Within r²SCAN, hexagonal UPtSn (P-62m) (+1.5% uniaxial deformation along [1-100], cell otherwise fixed) is found to have a density of states within about 0.2 eV of the Fermi energy of 0.747 states/eV per atom, a spin polarization P close to the Fermi level of 68.76 %, a maximum spin magnetic moment on a single atom of 2.603 Bohr magnetons and a σ_uniaxial (tensile > 0) of 2.475 GPa.
a Cr(110) coating on ZnO(11−20) (wurtzite structure) was studied in r²SCAN+rVV10 (remark: this method failed a lab check: a work of adhesion's change between two substrates), where its W_sep equals 2.45 J m-2, its work of adhesion (capped at twice the metal surface energy) equals 2.45 J m-2 and its θ_c equals 103 degrees.
orthorhombic LaPd (Cmcm) was studied in r²SCAN, where its unscreened plasma frequency equals 4.74 eV, its r.m.s. Fermi speed equals 5.60 ×10⁵ m/s, its figure of merit ρ_0λ equals 12.6 ×10⁻¹⁶ Ω m², its lowest plasma frequency ω_p equals 3.97 eV, its plasma frequency along the direction where it is highest equals 5.41 eV and its product of resistivity and electron mean free path along the most favourable axis equals 9.51 ×10⁻¹⁶ Ω m².
trigonal Mo2STe3 (P-3m1) was studied in PBEsol+DMFT, where its largest local d moment surviving at long times in the paramagnet equals 0.103 Bohr magnetons and its maximum instantaneous local moment of a d shell equals 1.782 Bohr magnetons.
the orthorhombic Cs2S3(010)/orthorhombic CaSnO3(010) heterojunction was studied in r²SCAN+rVV10 with HSE06 band edges, where its valence band offset of the film with respect to the substrate equals 1.47 eV and its conduction band offset of the film with respect to the substrate equals -0.319 eV.
Within r²SCAN, Ba3V2O7 (I4/mmm) (spins ferromagnetic) is found to have a mean atomic volume of 13.8 Å^3/atom.
Within r²SCAN with HSE06 band edges, a vacant F site in orthorhombic potassium calcium trifluoride (KCaF3) (Pnma) (on the 4c site with fractional coordinates (0.47, 0.25, 0.58)) is found to have a zero-phonon line for hole capture in charge state 0 of 6.85 eV, an average vibrational quantum for hole capture by a center of charge 0 of 37 meV and a vertical emission energy for radiative hole capture by the 0 state of 5.17 eV.
aragonite calcium carbonate was studied in r²SCAN, where its single-crystal elastic constant C44 equals 44.4 GPa, its single-crystal elastic constant C55 equals 43.3 GPa and its single-crystal elastic constant C66 equals 25.4 GPa.
P-type carriers in tetragonal CuAlSiSe4 (I-4) was studied in HSE06 with spin–orbit coupling, where its peak τ-scaled power factor σS²/τ at 300 K equals 36 ×10¹⁰ W/(m K² s), its peak τ-scaled power factor σS²/τ at 600 K equals 58 ×10¹⁰ W/(m K² s) and its peak τ-scaled power factor σS²/τ at 900 K equals 61 ×10¹⁰ W/(m K² s).
Within r²SCAN, orthorhombic BaB5O7F3 (Cmc21) is found to have a modulus of elasticity in shear of 25.5 GPa, an E of 60.4 GPa, a Poisson's ratio σ of 0.18, a mass per unit volume of 3.15 g/cm3, a K of 26.7 GPa and an A^U of 10.
monoclinic LaO2 (C2/m) was studied in SevenNet-l3i5 (machine-learned potential), where its formation energy per atom equals -2.93 eV atom⁻¹.
Within r²SCAN, Ni2Si (Pnma) is found to have an average vacancy-set energy of 0.93 eV.
Within r²SCAN, LaPd2In2 (P21/m) is found to have a 5s-projected electron count per In site in the occupied bands of 1.2, a band center ε_5s − E_F of occupied In states of -5.76 eV, a 5p-projected electron count per In site in the occupied bands of 2.0 and a band center ε_5p − E_F of occupied In states of -2.43 eV.
tetragonal FeGa(AsO4)2 (I-4) was studied in r²SCAN+U, where its modulus of elasticity in shear equals 13 GPa and its E equals 32 GPa.
Within WC+U, Ni on the Nb site in tetragonal potassium niobium oxide (doped with 25% nickel) (remark: doubtful: the moment doesn't fit the electron count, so bands are partly filled on this k-mesh) is found to have a total magnetic moment per cell of 1.968 Bohr magnetons and a maximum spin magnetic moment on a single atom of 1.198 Bohr magnetons.
Within r²SCAN+rVV10, alpha-platinum(IV) oxide (P-3m1) is found to have a VB1–VB2 splitting of 1.32 eV.